Simulation summary

| Crystal | Symmetry | Functional | Result |
|---|---|---|---|
| orthorhombic SrSnO3 | Pnma | DFT-r2SCAN | pressure coefficient of the band gap dE_g/dP 67.2 meV/GPa; theoretical band gap volume deformation potential -10.9 eV; theoretical logarithmic volume derivative of the minimum direct bandgap -11.0 eV; bulk modulus of elasticity 162 GPa |
| ScMg2Au | F-43m | DFT-r2SCAN | volume-normalized absorption cross section of a small nanosphere in water (400–700 nm) 18 μm²/μm³; volume-normalized absorption cross section of a small nanosphere in water (700–1350 nm) 5.1 μm²/μm³ |
| BaSrY2O5 | Cm | DFT-PBEsol | V/N 16 Å3/atom |
| Ca2GaSn | Amm2 | DFT-r2SCAN | Fermi-level DOS including spin-orbit effects 0.27 per eV per atom |